formula & space group & case & theory & remark & result & experiment \\
\hline
NaFeSe2 & C2/c & - & DFT-r2SCAN & - & net spin moment 0.00 μ_B/atom & - \\
Al$_3$CuAu$_2$Hf$_3$ & P$\bar{6}$2m & - & DFT-PBEsol & - & volume per atom 17.3 Å3/atom & - \\
NaCl(100) on top of PdSe$_2$(001) & - & - & r2SCAN+rVV10 & - & work of interfacial separation 0.224 J/m2; d$_{min}$ (film–substrate) 3.17 Å; interface dipole -0.113 eV & - \\
alpha-AgGaO2 & R-3m & +2.25% biaxial strain in the (0001) plane & MVS & - & electron band mass 0.36 m_e & - \\
ordered Sn$_{0.2}$Ge$_{0.8}$Te & Immm & - & r2SCAN+rVV10 & - & real part of the dielectric function at 633 nm -35; imaginary part of the dielectric function at 633 nm 39 & - \\
NiMgAgF$_6$ & C2/c & (001) facet, Ag termination above 3 F, from the bulk band edges & DFT-HSE06 & - & CBM depth below vacuum 5.65 eV & - \\
Pt$_2$Rh$_4$Y$_2$B & I4/mmm & - & DFT-r2SCAN & - & volume per atom 15.4 Å3/atom & - \\
CuLuO$_3$ & Pnma & - & r2SCAN+U, at 300 K with vibrations & - & mean atomic volume at room temperature including lattice vibrations from r2SCAN with a Hubbard U correction 10.98 Å3/atom & - \\
WMnYRbO$_6$ & P2$_1$ & - & r2SCAN+U & - & distance to the convex hull 27 meV/atom; density 5.97 g/cc & - \\
Hf2Ta2CN3 & R-3m & - & DFT-r2SCAN & - & bulk modulus 297 GPa & - \\
RhCaTlI$_6$ & P312 & - & r2SCAN+D3(BJ)-ATM+SOC & - & volume per atom 39.7 Å3/atom & - \\
Sn$_5$BF$_{13}$ & P2$_1$/c & F$_\text{i}$ & DFT-HSE06 & - & E(−/+) - E$_{VBM}$ 2.01 eV; E$_{CBM}$ - E(−/+) 2.91 eV & - \\
AgTl$_2$CsBr$_4$ & Cmcm & - & r2SCAN+rVV10 & - & zz component of the Ag electric-field-gradient tensor in its principal axis system -0.55 ×10²¹ V/m²; EFG asymmetry (Ag) 0.72 & - \\
PdNbSi & Pnma & (001) facet & DFT-r2SCAN & - & workfunction 4.22 eV & - \\
Au$_3$Y$_4$Ge & Pmm2 & - & DFT-r2SCAN & metallic, and in good metals electrons carry most of the heat & K/G 2.88; longitudinal elastic wave velocity (v$_l$) 3.81 km/s; transverse sound velocity 1.85 km/s; v$_m$ 2.08 km/s; Debye characteristic temperature 216 K; lower limit of lattice thermal conductivity 0.51 W m-1 K-1 & - \\
Sc3Mg2Zr2 & Cmmm & - & DFT-r2SCAN & - & intraband plasma frequency 2.49 eV; rms Fermi velocity ⟨v_F²⟩^(1/2) 2.83 ×10⁵ m/s; ρ·λ 24.5 ×10⁻¹⁶ Ω m²; minimum plasma energy ħω_p 2.10 eV; largest principal plasma frequency 2.67 eV; ρλ product along the best axis 21.1 ×10⁻¹⁶ Ω m² & - \\
ZrInAgBr$_6$ & P$\bar{3}$1c & - & r2SCAN+rVV10 & - & volume per atom 32.7 Å3/atom & - \\
rocksalt BaS & Fm$\bar{3}$m & - & DFT-HSE06 & - & calculated lowest direct bandgap 3.25 eV; calculated SOC-corrected band gap 3.07 eV & smallest direct gap 3.94 eV (NaCl structure, 2 K, at X), band gap 3.8 eV (rock salt) \\
ZnMgSrF$_6$ & P$\bar{3}$1c & - & DFT-r2SCAN & - & ∂E$_g$/∂p 35.0 meV/GPa; calculated ∂E$_g$/∂(ln V) -2.56 eV; calculated rate of change of the minimum vertical gap with the natural logarithm of volume -2.56 eV; B 73.1 GPa & - \\
BeY$_6$Se$_5$ & C2/m & - & DFT-r2SCAN & - & formation enthalpy -1.74 eV/atom & - \\
MgBa$_2$As$_2$ & Cmc2$_1$ & La$_\text{Ba}$, site 4a at 0 0.04 0, in the growth that favours it most & r2SCAN+rVV10 with HSE06 band edges & - & formation energy in the +1 charge state with the Fermi level at the valence band maximum -0.92 eV; formation energy in the 0 charge state with the Fermi level at the valence band maximum 0.51 eV & - \\
CdNaPO$_4$ & Pnma & at 600 K & DFT-r2SCAN & - & grain-interior phonon thermal conductivity parallel to a at 100 nm grain size 1.2 W m-1 K-1; grain-interior phonon thermal conductivity parallel to b at 100 nm grain size 1.6 W m-1 K-1; single-grain lattice thermal conductivity κ$_l$ (c axis, 100 nm grain) 1.4 W m-1 K-1 & - \\
BaHfAs$_2$O$_8$ & P$\bar{3}$ & - & DFT-r2SCAN & - & formation enthalpy -2.40 eV/atom & - \\
BiAg$_2$SbSe$_4$ & Imma & hole trapped by its own lattice distortion & DFT-r2SCAN & no self-trapped carrier was found & trapping energy E$_{trap}$ 0.00 eV & - \\
Mg2RhAl6 & P-3m1 & - & DFT-r2SCAN & - & interband part of Im ε(ω) at a photon energy of 0.5 eV 64; interband part of Im ε(ω) at a photon energy of 0.75 eV 50; interband part of Im ε(ω) at a photon energy of 1 eV 51; interband part of Im ε(ω) at a photon energy of 1.25 eV 44; interband part of Im ε(ω) at a photon energy of 1.5 eV 41; interband part of Im ε(ω) at a photon energy of 2 eV 27 & - \\
FeMnV$_6$ & P4/mmm & - & DFT-r2SCAN & - & stiffness coefficient c$_{11}$ 219 GPa; stiffness coefficient c$_{12}$ 118 GPa; stiffness coefficient c$_{13}$ 54.6 GPa; stiffness coefficient c$_{33}$ 281 GPa; stiffness coefficient c$_{44}$ 50.2 GPa; stiffness coefficient c$_{66}$ 113 GPa & - \\
Ba5Mg & P-62m & - & MACE-MPA-0 (machine-learned potential) & without LO-TO splitting & highest phonon wavenumber at q = 0 (without LO–TO splitting) 78 cm-1 & - \\
Ga$_2$GeTe & I$\bar{4}$2d & (110) facet & r2SCAN+rVV10 & - & E$_{surf}$ 0.72 J/m2 & - \\
PdBaSi & P2$_1$3 & holes in the valence band & HSE06+SOC & - & Seebeck coefficient (1e+18 cm⁻³ doping, 600 K) 16 μV/K; Seebeck coefficient (1e+19 cm⁻³ doping, 600 K) 16 μV/K; Seebeck coefficient (1e+20 cm⁻³ doping, 600 K) 16 μV/K; Seebeck coefficient (1e+21 cm⁻³ doping, 600 K) 17 μV/K & - \\
PdNi$_8$ & I4/mmm & - & r2SCAN+SOC & - & magnetocrystalline anisotropy energy per unit volume 0.099 MJ/m³; dimensionless magnetic hardness (κ) 0.49; theoretical maximum energy product 104 kJ/m³; spin magnetization μ₀M 0.72 T & - \\
SrO(100) on top of Ca$_2$Sn(001) & - & - & r2SCAN+rVV10 & - & work of interfacial separation 0.633 J/m2; d$_{min}$ (film–substrate) 2.38 Å; interface dipole -2.21 eV & - \\
PuVF6 & P-1 & - & r2SCAN+U & - & site-resolved magnetic moment (Pu) 4.39 Bohr magnetons; site-resolved magnetic moment (V) 1.54 Bohr magnetons & - \\